crystal	space group	functional	result
Cs2AgVS4	Fddd, orthorhombic	LAK	unit cell volume 2069 Å³; number of formula units Z 8
NaAgCrF6	C2/c, monoclinic	r2SCAN+U	volume of the unit cell (36 atoms) 471.2 Å³; volume per atom 13.09 Å³
InLiO	P4/mmm, tetragonal	PBE	cell volume 41.98 Å³; number of formula units Z 1; volume per atom 13.99 Å³
Ni3C	R-3c	PBEsol	cell volume (hexagonal axes, Z = 6) 227.5 Å³; volume per atom 9.481 Å³
Eu2InGe	Pbcm, orthorhombic	r2SCAN+rVV10	unit cell volume 425.6 Å³; number of atoms in the cell 16
Ga2In2P3As	Cc, monoclinic	HSE06	conventional cell volume 751.9 Å³; number of atoms in the cell 32; volume per atom 23.50 Å³
ZrPtGe2	Pmn21, orthorhombic	PBEsol	unit cell volume (Z = 2) 139.0 Å³
Sc2Sn	P4/nmm, tetragonal	r2SCAN	cell volume 142.9 Å³; number of formula units Z 2